Ga₅ZnCo₆ (Cmmm)
functional: r2SCAN
Vzz at the Zn nucleus: -0.69 ×10²¹ V/m²
(Vxx − Vyy)/Vzz at the Zn site: 0.29
abs(CQ) for Zn: 2.05 MHz
highest Zn NQR frequency: 0.605 MHz

HgEuBaTe₃ (Cmcm)
functional: r2SCAN+rVV10
Vzz at the Ba nucleus: -4.42 ×10²¹ V/m²
(Vxx − Vyy)/Vzz at the Ba site: 0.82
abs(CQ) for Ba: 25.2 MHz
highest Ba NQR frequency: 14.0 MHz
Vzz at the Eu nucleus: -2.96 ×10²¹ V/m²
(Vxx − Vyy)/Vzz at the Eu site: 0.54

TiAgLaO₄ (P4/nmm)
functional: r2SCAN
Vzz at the Ti nucleus: 2.95 ×10²¹ V/m²
(Vxx − Vyy)/Vzz at the Ti site: 0.00
abs(CQ) for Ti: 17.6 MHz
highest Ti NQR frequency: 3.78 MHz

ZnNi₆Ti₅ (Immm)
functional: r2SCAN
Vzz at the Zn nucleus: -1.70 ×10²¹ V/m²
(Vxx − Vyy)/Vzz at the Zn site: 0.58
abs(CQ) for Zn: 5.03 MHz
highest Zn NQR frequency: 1.43 MHz

BiGeSbO₆ (P-31c)
functional: r2SCAN
Vzz at the Bi nucleus: -10.3 ×10²¹ V/m²
(Vxx − Vyy)/Vzz at the Bi site: 0.00
abs(CQ) for Bi: 105 MHz
highest Bi NQR frequency: 17.5 MHz
Vzz at the Ge nucleus: 1.48 ×10²¹ V/m²
(Vxx − Vyy)/Vzz at the Ge site: 0.00

NaBa2TcH6 (Fm-3m)
functional: r2SCAN
Vzz at the Na nucleus: 0.00 ×10²¹ V/m²
Vzz at the Ba nucleus: 0.00 ×10²¹ V/m²
Vzz at the Tc nucleus: 0.00 ×10²¹ V/m²
Vzz at the H nucleus: 0.84 ×10²¹ V/m²
(Vxx − Vyy)/Vzz at the H site: 0.00
abs(CQ) for H: 0.058 MHz

Ru₂Y₂Ge₂C (C2/m)
functional: r2SCAN
Vzz at the Ge nucleus: 10.0 ×10²¹ V/m²
(Vxx − Vyy)/Vzz at the Ge site: 0.48
abs(CQ) for Ge: 47.6 MHz
highest Ge NQR frequency: 7.78 MHz
Vzz at the C nucleus: -3.38 ×10²¹ V/m²
(Vxx − Vyy)/Vzz at the C site: 0.33

Sr2CdO2Br2 (C2/m)
functional: r2SCAN
Vzz at the O nucleus: 7.92 ×10²¹ V/m²
(Vxx − Vyy)/Vzz at the O site: 0.01
abs(CQ) for O: 4.90 MHz
highest O NQR frequency: 1.47 MHz
Vzz at the Br nucleus: -3.28 ×10²¹ V/m²
(Vxx − Vyy)/Vzz at the Br site: 0.74

Rh₅Sc₄Ca (P4/mmm)
functional: r2SCAN
Vzz at the Ca nucleus: -1.44 ×10²¹ V/m²
(Vxx − Vyy)/Vzz at the Ca site: 0.00
abs(CQ) for Ca: 1.42 MHz
highest Ca NQR frequency: 0.305 MHz

BiCrO3 (R3c)
functional: r2SCAN+U
Vzz at the Bi nucleus: -19.1 ×10²¹ V/m²
(Vxx − Vyy)/Vzz at the Bi site: 0.00
abs(CQ) for Bi: 195 MHz
highest Bi NQR frequency: 32.4 MHz
Vzz at the Cr nucleus: 0.47 ×10²¹ V/m²
(Vxx − Vyy)/Vzz at the Cr site: 0.00

CoSeI (Pmmn)
functional: r2SCAN+rVV10
Vzz at the I nucleus: -38.5 ×10²¹ V/m²
(Vxx − Vyy)/Vzz at the I site: 0.06
abs(CQ) for I: 640 MHz
highest I NQR frequency: 192 MHz

LaAgInGa2 (I-4m2)
functional: r2SCAN
Vzz at the La nucleus: 5.43 ×10²¹ V/m²
(Vxx − Vyy)/Vzz at the La site: 0.00
abs(CQ) for La: 27.1 MHz
highest La NQR frequency: 5.80 MHz
Vzz at the Ag nucleus: -5.84 ×10²¹ V/m²
(Vxx − Vyy)/Vzz at the Ag site: 0.00

Zn₄P₆N₁₂Te (I-43m)
functional: r2SCAN
Vzz at the Zn nucleus: -0.47 ×10²¹ V/m²
(Vxx − Vyy)/Vzz at the Zn site: 0.00
abs(CQ) for Zn: 1.39 MHz
highest Zn NQR frequency: 0.417 MHz
Vzz at the P nucleus: -0.71 ×10²¹ V/m²
(Vxx − Vyy)/Vzz at the P site: 0.00

MoTlCs₂F₆ (Fm-3m)
functional: r2SCAN+U
Vzz at the Cs nucleus: 0.00 ×10²¹ V/m²
Vzz at the Tl nucleus: 0.00 ×10²¹ V/m²
Vzz at the Mo nucleus: 0.00 ×10²¹ V/m²
Vzz at the F nucleus: 7.07 ×10²¹ V/m²
(Vxx − Vyy)/Vzz at the F site: 0.00

Au₂ZnCl₈ (C2/c)
functional: r2SCAN+rVV10
Vzz at the Zn nucleus: 0.36 ×10²¹ V/m²
(Vxx − Vyy)/Vzz at the Zn site: 0.19
abs(CQ) for Zn: 1.06 MHz
highest Zn NQR frequency: 0.315 MHz

K2ScNp3O12 (C2/m)
functional: r2SCAN+U
Vzz at the K nucleus: 0.39 ×10²¹ V/m²
(Vxx − Vyy)/Vzz at the K site: 0.49
abs(CQ) for K: 0.572 MHz
highest K NQR frequency: 0.297 MHz
Vzz at the Sc nucleus: 1.04 ×10²¹ V/m²
(Vxx − Vyy)/Vzz at the Sc site: 0.49

Ir₂NbHfCa (I-4m2)
functional: r2SCAN
Vzz at the Ca nucleus: 1.70 ×10²¹ V/m²
(Vxx − Vyy)/Vzz at the Ca site: 0.00
abs(CQ) for Ca: 1.67 MHz
highest Ca NQR frequency: 0.359 MHz
(Vxx − Vyy)/Vzz at the Hf site: 0.00

LaIrSi2 (Cmcm)
functional: r2SCAN
Vzz at the La nucleus: 4.25 ×10²¹ V/m²
(Vxx − Vyy)/Vzz at the La site: 0.28
abs(CQ) for La: 21.2 MHz
highest La NQR frequency: 4.50 MHz

TaPd4Pt (C2/m)
functional: r2SCAN
Vzz at the Ta nucleus: -3.88 ×10²¹ V/m²
abs(CQ) for Ta: 297 MHz
highest Ta NQR frequency: 63.6 MHz

Sr2Pd6SiP (R-3m)
functional: r2SCAN
Vzz at the Sr nucleus: -1.91 ×10²¹ V/m²
(Vxx − Vyy)/Vzz at the Sr site: 0.00
abs(CQ) for Sr: 14.1 MHz
highest Sr NQR frequency: 2.34 MHz
Vzz at the Si nucleus: -6.12 ×10²¹ V/m²
(Vxx − Vyy)/Vzz at the Si site: 0.00

Ga₂In₂Ca (I4/mmm)
functional: r2SCAN
Vzz at the Ca nucleus: 0.66 ×10²¹ V/m²
(Vxx − Vyy)/Vzz at the Ca site: 0.00
abs(CQ) for Ca: 0.653 MHz
highest Ca NQR frequency: 0.140 MHz
Vzz at the In nucleus: -8.37 ×10²¹ V/m²
(Vxx − Vyy)/Vzz at the In site: 0.00

TaTl₂RbI₈ (P2/m)
functional: r2SCAN+rVV10
Vzz at the Rb nucleus: -2.64 ×10²¹ V/m²
(Vxx − Vyy)/Vzz at the Rb site: 0.60
abs(CQ) for Rb: 8.51 MHz
highest Rb NQR frequency: 4.50 MHz
Vzz at the Tl nucleus: 10.4 ×10²¹ V/m²
(Vxx − Vyy)/Vzz at the Tl site: 0.74

Cs2MnO4 (Pnma)
functional: r2SCAN+U
Vzz at the Mn nucleus: 9.83 ×10²¹ V/m²
(Vxx − Vyy)/Vzz at the Mn site: 0.01
abs(CQ) for Mn: 78.4 MHz
highest Mn NQR frequency: 23.5 MHz

Ga₃AgCu₄Ca₂ (P-4m2)
functional: r2SCAN
Vzz at the Ca nucleus: 0.57 ×10²¹ V/m²
(Vxx − Vyy)/Vzz at the Ca site: 0.31
abs(CQ) for Ca: 0.567 MHz
highest Ca NQR frequency: 0.120 MHz
Vzz at the Ag nucleus: 3.50 ×10²¹ V/m²
(Vxx − Vyy)/Vzz at the Ag site: 0.00

CaCo5Ge3 (Cmcm)
functional: r2SCAN
Vzz at the Ca nucleus: 2.21 ×10²¹ V/m²
(Vxx − Vyy)/Vzz at the Ca site: 0.52
abs(CQ) for Ca: 2.18 MHz
highest Ca NQR frequency: 0.453 MHz

Zn₄MnMg (F-43m)
functional: r2SCAN
Vzz at the Mg nucleus: -0.05 ×10²¹ V/m²
(Vxx − Vyy)/Vzz at the Mg site: 0.00
abs(CQ) for Mg: 0.260 MHz
highest Mg NQR frequency: 0.078 MHz
Vzz at the Mn nucleus: -0.47 ×10²¹ V/m²
(Vxx − Vyy)/Vzz at the Mn site: 0.00

LaMn2GeP (I4mm)
functional: r2SCAN
Vzz at the P nucleus: 4.49 ×10²¹ V/m²
(Vxx − Vyy)/Vzz at the P site: 0.00

In₂MgBaGe (Imm2)
functional: r2SCAN
Vzz at the Ba nucleus: 4.88 ×10²¹ V/m²
(Vxx − Vyy)/Vzz at the Ba site: 0.43
abs(CQ) for Ba: 27.8 MHz
highest Ba NQR frequency: 14.3 MHz
Vzz at the Mg nucleus: -0.83 ×10²¹ V/m²
(Vxx − Vyy)/Vzz at the Mg site: 0.18

RuCoNbSc (P4mm)
functional: r2SCAN
Vzz at the Sc nucleus: -0.66 ×10²¹ V/m²
(Vxx − Vyy)/Vzz at the Sc site: 0.00
abs(CQ) for Sc: 3.51 MHz
highest Sc NQR frequency: 0.751 MHz
Vzz at the Nb nucleus: 2.45 ×10²¹ V/m²
(Vxx − Vyy)/Vzz at the Nb site: 0.00

YCsAs₂S₇ (C2)
functional: r2SCAN+rVV10
Vzz at the Cs nucleus: 4.54 ×10²¹ V/m²
(Vxx − Vyy)/Vzz at the Cs site: 0.50
abs(CQ) for Cs: 0.377 MHz
highest Cs NQR frequency: 0.079 MHz
Vzz at the Y nucleus: 1.97 ×10²¹ V/m²
(Vxx − Vyy)/Vzz at the Y site: 0.98

ScPd4Sn (C2/m)
functional: r2SCAN
Vzz at the Sc nucleus: -0.34 ×10²¹ V/m²
(Vxx − Vyy)/Vzz at the Sc site: 0.38
abs(CQ) for Sc: 1.79 MHz
highest Sc NQR frequency: 0.378 MHz
Vzz at the Sn nucleus: 4.66 ×10²¹ V/m²
(Vxx − Vyy)/Vzz at the Sn site: 0.48

BaZnAlSi2 (I-4m2)
functional: r2SCAN
Vzz at the Si nucleus: 2.61 ×10²¹ V/m²
(Vxx − Vyy)/Vzz at the Si site: 0.16